First-principles data

Compound	Space group	System	Theory	Remark	Result
AlCr8Ta3	P3m1	-	r²SCAN	-	plasma frequency 2.85 eV; rms Fermi velocity 2.89 ×10⁵ m/s; resistivity times mean free path 19.1 ×10⁻¹⁶ Ω m²; lowest plasma frequency 2.33 eV; highest plasma frequency 3.08 eV; resistivity times mean free path along best axis 17.6 ×10⁻¹⁶ Ω m²
AgCaS3Sc	P21/m	Li-on-Ca substitution, under the most favorable growth conditions for the defect	r2SCAN with HSE06 band edges	-	formation energy with Fermi level in mid gap -0.07 eV
HfPdS6Zr	P1	-	MS1	doubtful: it includes the strain energy of another functional's geometry	energy of mixing from Zr2PdS6 and Hf2PdS6 in the P-1 structure -1.514 meV/atom
I3InSr	Cmcm	-	HSE06	-	computed least direct gap 3.71 eV; computed band gap with spin-orbit coupling 3.37 eV; computed least direct gap with spin-orbit coupling 3.57 eV
AlGaO3	Pna21	Si-on-Al substitution, 4a site (0.18, 0.47, 0.2), most favorable growth conditions for the defect	r2SCAN with HSE06 band edges	-	formation energy with Fermi level in mid gap 0.10 eV
V12Ga3Sb	Pmmm	-	r²SCAN	-	electrons per atom (filled shells, V 3d) 4.0; band centre from the Fermi level (filled shells, V 3d) -1.53 eV; electrons per atom (filled shells, Ga 4s) 1.2; band centre from the Fermi level (filled shells, Ga 4s) -7.31 eV; electrons per atom (filled shells, Ga 4p) 2.8; band centre from the Fermi level (filled shells, Ga 4p) -2.84 eV
orthorhombic AuSn4(001)/orthorhombic CsCuO(110) junction	-	-	r2SCAN+rVV10	this method failed a lab check: work of separation	work of separation 0.341 J/m²
Ba4Bi2O	P21/m	-	r2SCAN + SOC	The undoped crystal's own electrons and holes change the coefficient by 10 μV/K or more up to 10¹⁸ per cm³ at 600 K and up to 10¹⁹ at 900 K, and the second set's often at heavier doping and lower temperature too. Those values hang on the gap, and on giving electrons and holes the same relaxation time. r2SCAN usually makes a gap too narrow. HSE06 gives these bands a gap of 0.61 eV	undoped Seebeck coefficient with scattering by density of states (300 K) -754 μV/K; undoped Seebeck coefficient with scattering by density of states (600 K) -325 μV/K; undoped Seebeck coefficient with scattering by density of states (900 K) -188 μV/K